Sr₉Sn₃O₂ (space group P3̄m1, #164), (101̄0) facet, outermost layer half a layer of Sr, subsurface SrSnO, 2 Sr and SrSn; DFT (r2SCAN); surface energy per unit area: 0.63 J m⁻²
C2H24Co2N22O8 (space group P-1); r2SCAN+rVV10; effective electron mass along a direction 4° from [010]: 17 mₑ
ZnAlSbTe (space group R3m, #160), Si dopant on an Al site; r2SCAN+rVV10 with HSE06 band edges; ZPL energy for hole capture by the 0 charge state: 1.57 eV; Franck–Condon shift for hole capture at charge 0: 0.21 eV; average vibrational quantum for hole capture by a center of charge 0: 18 meV; lower bound on the electron–phonon coupling strength (Huang–Rhys S) for hole capture at defect charge 0: 11.5; classical activation energy for non-radiative capture of a hole by the defect with charge 0: 2.20 eV; peak photon energy emitted if hole capture by the 0 charge state is radiative: 1.36 eV
Cs₂MgBr₄ (space group P2₁/m, #11); r2SCAN+rVV10 shifted to the HSE06 gap; refractive index in the long-wavelength limit: 1.68; optical permittivity ε_opt: 2.83; refractive index at 589 nm: 1.71; long-wavelength refractive-index anisotropy: 0.011; birefringence Δn at 589 nm: 0.012; Abbe number: 38
Nb₃Lu electrode on amorphous ZrO₂; r2SCAN with HSE06 band edges (remark: a learned potential made the glass; doubtful); φBp: 4.29 eV
A15 Cr₃Si, Ge dopant on a Cr site, 1 out of 24; DFT-PBEsol; density of states N(E) averaged over approximately EF ± 0.4 eV: 0.720 states/eV per atom
TiIn₂ (space group I4₁/amd, #141), (112) facet; DFT (r2SCAN); vacuum work function: 4.16 eV
NaGeTaO₅ (space group C2/c, #15), electrons; r2SCAN + spin-orbit coupling; Seebeck coefficient at 300 K and a carrier concentration of 1e+18 cm⁻³: -464 uV/K; Seebeck coefficient at 300 K and a carrier concentration of 1e+19 cm⁻³: -270 uV/K; Seebeck coefficient at 300 K and a carrier concentration of 1e+20 cm⁻³: -108 uV/K; Seebeck coefficient at 300 K and a carrier concentration of 1e+21 cm⁻³: -46 uV/K
Mg₂InWO₆ (space group P1, #1); r2SCAN+U; highest phonon frequency ω_max: 802 cm-1; frequency of the highest longitudinal optical (LO) mode at the Γ point: 800 cm-1; mean vibrational frequency: 369 cm-1; Debye temperature from the mean phonon frequency: 709 K; width of the largest phonon bandgap: 44 cm-1; zero-point energy correction: 68.7 meV per atom
Na₂YbMoO₄(PO₄) (space group Ibca, #73); r2SCAN shifted to the HSE06 gap; direct-transition absorption onset at α = 1 × 10⁴ cm⁻¹: 5.00 eV; calculated absorption threshold measured from the band-gap energy: 0.02 eV; direct-transition absorption onset at α = 10 × 10⁴ cm⁻¹: 8.73 eV; absorption coefficient at 589 nm from direct transitions: 0.00 per μm; η_max of an ideal 0.5 μm thick solar cell (direct transitions only): 0.0 %
MgSn₃N₄ (space group I4/mmm, #139); DFT-PBEsol; calculated band-gap energy: 0.00 eV
Cu₃GaTe₄ (space group I4̄2m, #121); r2SCAN+rVV10; magnetic moment: 0.00 μ_B/atom
Ir₆CuGa₅ (space group Cmmm, #65); DFT (r2SCAN); DOS at the Fermi level: 0.20 per eV per atom
KHg₂F₆ (space group C2/m, #12); r2SCAN+rVV10; mean Bader charge on potassium atoms: 0.92 e; mean Bader charge on mercury atoms: 1.46 e; mean Bader charge on fluorine atoms: -0.64 e
BaV8O16 (space group P-1); PBEsol+U (remark: without LO-TO splitting); maximum zone-center phonon frequency (no LO-TO splitting): 714 cm-1
Y₄Sc₃S₈ (space group I4/mmm, #139), neutral missing Sc atom, Sc-rich conditions; DFT (r2SCAN); formation enthalpy: 0.98 eV
I-42d CdSnP2(101) on I-42d ZnGeAs2(101), fit 3; r2SCAN+rVV10 (remark: not checked against measurements); valence band offset ΔEv (positive if lower in the substrate): -0.38 eV; conduction band offset ΔEc (positive if lower in the substrate): -0.15 eV
C₉H₁₄ClNO₄S₂ (space group P1̄, #2); r2SCAN+rVV10; elastic stiffness constant C45: -0.7 GPa; elastic stiffness constant C46: -0.5 GPa; elastic stiffness constant C56: 0.2 GPa
HfZrO4 (space group P-4m2), +3% shear strain between [001] and [110]; HSE06+BSE; exciton binding energy (lowest direct state): 0.441 eV; energy of the lowest optically active exciton: 5.641 eV; n_BSE(589 nm): 2.305
MgNiCoO4 (space group Imma); r2SCAN+U; 3d-projected local density of states at the Fermi level per eV per nickel atom: 0.16; 3d-projected local density of states at the Fermi level per eV per cobalt atom: 0.029; 2p-projected local density of states at the Fermi level per eV per oxygen atom: 0.071
Mg₅Au₄Al (space group P4/mmm, #123); DFT (r2SCAN); real part of the relative permittivity at 633 nm: -31; absorptive part ε2 of the complex permittivity for 633 nm light: 14
YB₄ (space group P4/mbm, #127), holes; HSE06 + spin-orbit coupling; Seebeck coefficient at 600 K and a carrier concentration of 1e+18 cm⁻³: 3 uV/K; Seebeck coefficient at 600 K and a carrier concentration of 1e+19 cm⁻³: 3 uV/K; Seebeck coefficient at 600 K and a carrier concentration of 1e+20 cm⁻³: 4 uV/K; Seebeck coefficient at 600 K and a carrier concentration of 1e+21 cm⁻³: 7 uV/K
TiPdGe (space group P6̄m2, #187), (112̄0) facet, 10.6 Å thin film; hybrid DFT (HSE06); vacuum work function: 4.29 eV
germanium-silicon-sulfur glass (48 at.% Ge, 16 at.% Si and 36 at.% S); r2SCAN+rVV10 (remark: a learned potential made the glass; this method failed its lab check; its conductivities tend to be low); Allen–Feldman thermal conductivity κAF at T = 600 K: 0.299 W/mK
KRuP (space group P4/nmm, #129); r2SCAN+rVV10; per-atom electron population of the occupied K(3p) states: 6.0; centroid of the occupied K 3p PDOS (EF = 0): -15.35 eV; per-atom electron population of the occupied Ru(4d) states: 7.5; centroid of the occupied Ru 4d PDOS (EF = 0): -2.78 eV; per-atom electron population of the occupied P(3p) states: 3.6; centroid of the occupied P 3p PDOS (EF = 0): -4.13 eV
YNiO3 (space group Pnma); r2SCAN+U (remark: has imaginary modes; may be too low, without LO-TO splitting); highest phonon frequency ω_max: 597 cm-1
YTiNi₂ (space group P4/mmm, #123); DFT (r2SCAN); elastic stiffness constant C11: 196 GPa; elastic stiffness constant C12: 71.7 GPa; elastic stiffness constant C13: 82.9 GPa; elastic stiffness constant C33: 220 GPa; elastic stiffness constant C44: 30.0 GPa; elastic stiffness constant C66: 52.1 GPa
La₄Sb₃Te (space group P2/c, #13); r2SCAN+rVV10; electric field gradient Vzz at Te: 0.72 ×10²¹ V/m²; ηQ(Te): 0.61
Rb₃AgNp₂O₉ (space group P3̄m1, #164); DFT (r2SCAN); average atomic basin volume of rubidium from Bader analysis: 22.9 Å^3; average atomic basin volume of silver from Bader analysis: 17.7 Å^3; average atomic basin volume of neptunium from Bader analysis: 13.4 Å^3; average atomic basin volume of oxygen from Bader analysis: 14.5 Å^3
Ca₃Sn₂S₇ (space group Pbam, #55); r2SCAN shifted to the HSE06 gap; calculated absorption threshold measured from the band-gap energy: 0.42 eV; direct-transition absorption onset at α = 10 × 10⁴ cm⁻¹: 2.92 eV; absorption coefficient at 589 nm from direct transitions: 3.0 per μm; η_max of an ideal 0.5 μm thick solar cell (direct transitions only): 19.5 %
Hf₂W₂C₃Si (space group P6₃/mmc, #194), P dopant on a C site (next to 6 W), doped with 5.56% phosphorus; hybrid DFT (HSE06); density of states N(E) averaged over approximately EF ± 0.4 eV: 0.289 states/eV per atom
Co2CrO5 (space group C2/c); r2SCAN+U; elastic stiffness constant C46: -5.3 GPa